First-principles data

Mg8S4Se3Te [P3m1]; r²SCAN; unit cell volume 402.4 Å³; number of formula units Z 1; volume per atom 25.15 Å³
Al2Ru [I4/mmm]; LDA; volume of the conventional unit cell 80.48 Å³; number of formula units Z 2; volume per atom 13.41 Å³
Ru2WTi [P4/mmm]; SCAN; conventional cell volume (Z = 1) 57.43 Å³; volume per atom 14.36 Å³
Ta2Mo3 [Fmmm]; HSEsol; volume of the conventional unit cell (Z = 4) 320.7 Å³
VNbO4 [I4_1md]; GGA-PBEsol; unit cell volume 258.6 Å³; number of formula units Z 4
PtCoFeV [Pmmm]; PET-OMat-S (machine-learned potential); volume of the unit cell 50.35 Å³; number of formula units Z 1
Cd3MgS4 [Pm]; PET-OMat-S (machine-learned potential); volume of the unit cell 203.0 Å³; number of formula units Z 1
AlInCu2S4 [I-4]; r2SCAN+rVV10; unit cell volume 312.3 Å³; number of formula units Z 2; volume per atom 19.52 Å³